{"formula": "Tl3ScPu2S6", "sg": "C2/m", "xc": "r²SCAN+rVV10", "electron density-of-states effective mass [m_0]": 14, "electron effective density of states (Nc) at room temperature [per cm³]": 1.3e+21, "splitting between the lowest CB and the next like-spin CB [eV]": 0.00, "m_h* (DOS) [m_0]": 16, "N_V (300 K) [per cm³]": 1.5e+21, "energy separation to the next valence band of the same spin [eV]": 0.00}